Computed values

formula	space group	theory	remark	result
CaWON2	P1	r2SCAN + SOC	The undoped crystal's own electrons and holes change the coefficient by 10 μV/K or more up to 10¹⁸ per cm³ at 900 K, and the second set's often at heavier doping and lower temperature too. Those values hang on the gap, and on giving electrons and holes the same relaxation time. r2SCAN usually makes a gap too narrow. HSE06 gives these bands a gap of 1.62 eV	S (undoped, highest-σ direction, 600 K) -195 μV K⁻¹; S (undoped, highest-σ direction, 900 K) -196 μV K⁻¹; Seebeck coefficient S of the undoped material at 600 K along the axis of second-highest conductivity -678 μV K⁻¹; Seebeck coefficient S of the undoped material at 900 K along the axis of second-highest conductivity -405 μV K⁻¹; thermoelectric power of the undoped crystal along its least conducting principal axis at 600 K 892 μV K⁻¹; thermoelectric power of the undoped crystal along its least conducting principal axis at 900 K 645 μV K⁻¹
BiSr$_4$SbO	I4mm	r2SCAN + SOC	The undoped crystal's own electrons and holes change the coefficient by 10 μV/K or more up to 10¹⁸ per cm³ at 900 K, and the second set's often at heavier doping and lower temperature too. Those values hang on the gap, and on giving electrons and holes the same relaxation time. r2SCAN usually makes a gap too narrow. HSE06 gives these bands a gap of 1.11 eV	intrinsic Seebeck coefficient along the a axis at 600 K -132 μV K⁻¹; intrinsic Seebeck coefficient along the a axis at 900 K -111 μV K⁻¹; Seebeck coefficient S$_c$ of the undoped material at 600 K -391 μV K⁻¹; Seebeck coefficient S$_c$ of the undoped material at 900 K -224 μV K⁻¹